DFT results

1. Fr2Ga2O7Sb2 in P-3m1: r²SCAN convex hull distance ΔE_hull 0.0 meV atom⁻¹, theoretical density 5.64 g/cm^3, DFT+SOC formation energy -1.807 eV atom⁻¹
2. CuNd2O14S2Te2 in P-1: r²SCAN (remark: 4f levels left out) convex hull distance ΔE_hull 0.0 meV atom⁻¹, theoretical density 5.01 g/cm^3, net moment of the non-4f electrons 0.00 μB per formula unit, DFT+SOC formation energy -1.959 eV atom⁻¹
3. CaF8Mn2Pb in Cmmm: r2SCAN+U convex hull distance ΔE_hull 69 meV atom⁻¹, theoretical density 4.55 g/cm^3, DFT+SOC formation energy -3.084 eV atom⁻¹
4. K2Ac2RhO7 in R-3c: r²SCAN convex hull distance ΔE_hull 0.0 meV atom⁻¹, crystal binding energy relative to isolated atoms 5.08 eV atom⁻¹, theoretical density 6.63 g/cm^3, DFT+SOC formation energy -2.238 eV atom⁻¹
5. Cd4F6S in P4_2/nmc: r²SCAN convex hull distance ΔE_hull 27 meV atom⁻¹, crystal binding energy relative to isolated atoms 3.30 eV atom⁻¹, theoretical density 5.79 g/cm^3
6. HfLi4O6Ti in C2: r²SCAN convex hull distance ΔE_hull 21 meV atom⁻¹, crystal binding energy relative to isolated atoms 5.78 eV atom⁻¹, theoretical density 5.11 g/cm^3, DFT+SOC formation energy -2.917 eV atom⁻¹
7. AgCu2F8Si in P-1: r2SCAN+U convex hull distance ΔE_hull 94 meV atom⁻¹, theoretical density 4.64 g/cm^3
8. NbPb2S6Tl3 in C2/m: r2SCAN+rVV10 convex hull distance ΔE_hull 6 meV atom⁻¹, crystal binding energy relative to isolated atoms 3.94 eV atom⁻¹, theoretical density 7.18 g/cm^3, DFT+SOC formation energy -0.656 eV atom⁻¹
9. Ag2F6Hg in P-1: r2SCAN+rVV10 convex hull distance ΔE_hull 51 meV atom⁻¹, crystal binding energy relative to isolated atoms 2.78 eV atom⁻¹, theoretical density 6.83 g/cm^3, DFT+SOC formation energy -1.395 eV atom⁻¹
10. KNaS3Ti in Cmcm: r2SCAN+rVV10 convex hull distance ΔE_hull 39 meV atom⁻¹, crystal binding energy relative to isolated atoms 4.22 eV atom⁻¹, theoretical density 2.25 g/cm^3
11. C18H18N2O in P-1: r2SCAN+rVV10 convex hull distance ΔE_hull 170 meV atom⁻¹, crystal binding energy relative to isolated atoms 5.03 eV atom⁻¹, theoretical density 1.33 g/cm^3
12. Al2Ca5N8Si2 in Pbcn: r²SCAN convex hull distance ΔE_hull 0.0 meV atom⁻¹, crystal binding energy relative to isolated atoms 5.26 eV atom⁻¹, theoretical density 3.21 g/cm^3
13. Li4NiO6Ti in C2: r2SCAN+U convex hull distance ΔE_hull 16 meV atom⁻¹, theoretical density 3.80 g/cm^3
14. Li12Mn2O9 in P1: r2SCAN+U convex hull distance ΔE_hull 91 meV atom⁻¹, theoretical density 2.50 g/cm^3
15. Ac2Cs2O6Pu in C2/m: r²SCAN convex hull distance ΔE_hull 50 meV atom⁻¹, crystal binding energy relative to isolated atoms 5.53 eV atom⁻¹, theoretical density 6.82 g/cm^3, DFT+SOC formation energy -2.929 eV atom⁻¹
16. scheelite-type scandium vanadate: r²SCAN convex hull distance ΔE_hull 24 meV atom⁻¹, crystal binding energy relative to isolated atoms 6.46 eV atom⁻¹, theoretical density 4.25 g/cm^3 [experiment: ScVO4 (I41/amd): density = 3600 kg/m³]